First-principles data

[r2SCAN+U+SOC] lanthanum cobalt aluminum oxide La2CoAlO6 [R-3, rhombohedral], mobile electrons: Seebeck coefficient at 600 K and a carrier concentration of 1e+18 cm⁻³ = -718 μV/K, Seebeck coefficient at 600 K and a carrier concentration of 1e+19 cm⁻³ = -520 μV/K, Seebeck coefficient at 600 K and a carrier concentration of 1e+20 cm⁻³ = -324 μV/K, Seebeck coefficient at 600 K and a carrier concentration of 1e+21 cm⁻³ = -142 μV/K
[GGA-PBEsol] Ti5Co3Al2 intermetallic [P4/mmm, tetragonal], (1 1 0) face, 8.1 Å thick film: workfunction = 4.19 eV
[r²SCAN] monoclinic ZrO2 [P21/c, monoclinic], complex formed by niobium on the zirconium site and calcium on the zirconium site (remark: the host may rearrange around Ca_Zr–Nb_Zr(+1)): metastable E(0/+) - E_VBM = 0.54 eV
[r2SCAN+U shifted to the HSE06 gap] potassium cobalt titanium oxide KCoTiO4 [I-4, tetragonal]: n(0) = 1.83, ε∞ = 3.33, refractive index n (λ = 589 nm) = 1.90, long-wavelength Δn = 0.048, Δn at 589 nm = 0.051, Abbe's number = 14
[r²SCAN] BaCu8Te6S [Pm-3, cubic]: net magnetization = 0.00 μ_B/atom
[PET-OMat-S (machine-learned potential)] ThSi2-type YSi2 [I41/amd, tetragonal], +3% uniaxial deformation along [100]: lowest optical-branch frequency at the BZ center (negative for an imaginary mode) = 82.15 cm-1
[r²SCAN] cubic K2Sn2O3: shortest Sn–O distance = 2.06 angstrom, shortest K–O distance = 2.87 angstrom
[TM] magnesium gallium oxide MgGa3O [Pm-3m, cubic]: enthalpy of formation = -0.21 eV/atom
[r2SCAN with HSE06 band edges] Be2SnSiAs4 [I-4, tetragonal], tin-site vacancy (remark: further charges may be stable): E_ZPL (electron capture, initial charge +1) = 0.84 eV, lattice relaxation energy for electron capture by the +1 charge state = 0.37 eV, PL peak position for radiative electron capture by the +1 charge state = 0.47 eV, emission FWHM at 300 K for electron capture in charge state +1 = 0.34 eV
[r²SCAN] Ba4Pd3 intermetallic [I-43d, cubic]: optical dielectric constant (real part, 633 nm) = 1.4, imaginary part of the dielectric function at 633 nm = 12
[r²SCAN] La2Cu3ZnGa4 intermetallic [P-4m2, tetragonal]: average La Bader charge = 1.52 e, average Cu Bader charge = -0.55 e, average Zn Bader charge = -0.21 e, average Ga Bader charge = -0.30 e
[r²SCAN] LaTiPO [P4/nmm, tetragonal]: absolute value of eQV_zz/h at the oxygen nucleus = 0.497 MHz, position of the highest-frequency peak in the oxygen NQR spectrum = 0.149 MHz